First-principles data

## Sr$_6$BiO$_8$ (Fm$\bar{3}$m)
DFT (r2SCAN) results
unit cell volume: 1076 Å³
number of atoms in the cell: 60

## InTe-II
PBE+D3(BJ) results
unit cell volume (Z = 4): 236.7 Å³